First-principles data

crystal & space group & theory & remark & result \\
\hline
CSi$_3$ & Fmm2, #42 & DFT-r2SCAN & - & unit-cell volume 247.0 Å³; number of atoms in the cell 16 \\
NiPV & P4/nmm, #129 & DFT-PBEsol & - & unit-cell volume (6 atoms) 68.64 Å³ \\
FMg$_2$Sb$_5$Sr$_5$ & Cmcm, #63 & r2SCAN+rVV10 & - & unit-cell volume 1567 Å³; number of formula units Z 4 \\
Fe$_2$Mn$_2$PdPt & P2/m, #10 & DFT-PBEsol & not the ground state & unit-cell volume (Z = 1) 79.80 Å³ \\
FePt & Pmma, #51 & DFT-PBEsol & - & unit-cell volume 53.17 Å³; number of atoms in the cell 4 \\
BiS$_3$Sc & Pnma, #62 & r2SCAN+rVV10 & - & unit-cell volume (Z = 4) 463.8 Å³; volume per atom 23.19 Å³ \\
orthorhombic BaBr$_2$ & - & PBE0 & - & unit-cell volume 418.3 Å³; number of formula units Z 4; volume per atom 34.86 Å³ \\
AgAlTe2 & I-42d & DFT-PBE & - & unit-cell volume 502.8 Å³; number of formula units Z 4 \\
Au5Ge & R32 & optB88-vdW & - & unit-cell volume (hexagonal axes, 18 atoms) 331.6 Å³; volume per atom 18.42 Å³ \\
Hg$_4$S$_2$SeTe & Pm, #6 & BEEF-vdW & - & unit-cell volume 251.4 Å³; number of atoms in the cell 8 \\
MgO$_2$Zn & P3m1, #156 & RPBE & - & unit-cell volume 51.14 Å³; number of formula units Z 1; volume per atom 12.79 Å³ \\
TiPtTe4 & P-3m1 & rVV10 & - & unit-cell volume 166.7 Å³; number of formula units Z 1 \\
LiS$_2$Tm & R$\bar{3}$m, #166 & PET-OMat-S (machine-learned potential) & - & unit-cell volume (hexagonal axes, Z = 3) 237.8 Å³ \\
CdS$_4$Sn$_3$ & Pm$\bar{3}$m, #221 & PET-OMat-S (machine-learned potential) & - & unit-cell volume (8 atoms) 192.2 Å³ \\
SSeZn$_2$ & P$\bar{4}$m2, #115 & DFT-PBEsol & - & unit-cell volume 82.98 Å³; number of atoms in the cell 4; volume per atom 20.74 Å³ \\
TaNbP2 & Pmm2 & DFT-PBEsol & - & unit-cell volume 62.21 Å³; number of formula units Z 1; volume per atom 15.55 Å³ \\
L12 Al$_3$Li & - & DFT-PBE & - & unit-cell volume (4 atoms) 65.24 Å³ \\
B$_2$Ni$_3$Sm & P6/mmm, #191 & rMS-RPBEl & - & unit-cell volume (6 atoms) 67.68 Å³ \\
GdY7Si8O28 & P1 & DFT-r2SCAN & - & unit-cell volume 568.0 Å³; number of formula units Z 1 \\
AlBP2 & P3m1 & DFT-PBEsol & - & unit-cell volume 126.0 Å³; number of formula units Z 2; volume per atom 15.75 Å³ \\
VNbAsP & Imm2 & PET-OMAD-S (machine-learned potential) & - & unit-cell volume 120.7 Å³; number of formula units Z 2; volume per atom 15.08 Å³ \\
Al2O2Te & I4/mmm & DFT-PBE & - & unit-cell volume 142.8 Å³; number of formula units Z 2 \\
Ge$_4$SeTe$_3$ & Pm$\bar{3}$m, #221 & DFT-HSE06 & - & unit-cell volume (8 atoms) 204.1 Å³ \\
LiPd$_3$Si$_2$ & Imm2, #44 & DFT-r2SCAN & - & unit-cell volume (Z = 4) 377.0 Å³ \\